Calculations on D03 LaMg$_3$ with r²SCAN yield a crystallographic density D$_x$ of 3.33 g/cm³, an energy relative to the most stable decomposition products of -24 meV per atom, a cohesive energy (E$_{coh}$) of 2.42 eV/atom and a D(E$_F$) of 0.47 per eV per atom.